HfVP (Pnma) | DFT-r2SCAN | density of states at the Fermi level: 0.42 per eV per atom
WCo₃In₂ (P4/mmm) | SCAN+rVV10 | V/N: 13.8 Å³/atom
ScMnNiPt (F-43m) | DFT-HSE06 | near-Fermi-level density of states (DOS, window half-width ≈ 0.2 eV): 0.427 states/eV per atom | degree of spin polarisation around EF: 0.66 % | elastic stiffness coefficient c11: 85.02 GPa | elastic stiffness coefficient c12: 144.8 GPa | elastic stiffness coefficient c44: 73.27 GPa | highest spin moment of any atom: 4.439 μB
Mn₂FeB₂ (P4/mbm) | DFT-r2SCAN | bulk modulus K: 220 GPa
TiMo₅RuAg (Pmm2) | rev-vdW-DF2 | near-Fermi-level density of states (DOS, window half-width ≈ 0.2 eV): 0.945 states/eV per atom
W₃Re on top of HfSiO₄ | r2SCAN with HSE06 band edges (remark: a learned potential made the glass; doubtful) | φBp: 4.444 eV
Ni5Si3 (Cmmm) | DFT-r2SCAN | intensity reflection coefficient at 450 nm: 44 % | intensity reflection coefficient at 550 nm: 49 % | intensity reflection coefficient at 633 nm: 51 % | intensity reflection coefficient at 650 nm: 51 %
ordered Sc₀.₂Al₀.₈N (I-4m2) | DFT-r2SCAN | cell length a: 3.154 Å | lattice parameter c: 22.45 Å | theoretical density: 3.314 g cm⁻³ | mean nearest-neighbour (NN) spacing: 1.921 Å